Calculated properties

Q: What does Boltzmann equation in r2SCAN give for ZnHfN₂ (space group P3m1, No. 156) (temperature: 300)?
A: The r2SCAN direction-averaged lattice thermal conductivity κL at 300 K is 8.6 W/m-K, the minimum principal component of κph(300 K) from the BTE at the r²SCAN level is 7.71 W/m-K, the κL anisotropy (max/min) at 300 K from the r²SCAN phonon BTE is 1.18, the mean ratio of phonon line width to phonon frequency at 300 K (DFT-BTE, r2SCAN) is 3.32 % and the relative coherence contribution to the lattice thermal conductivity at 300 K (BTE, r2SCAN) is 2.42 %.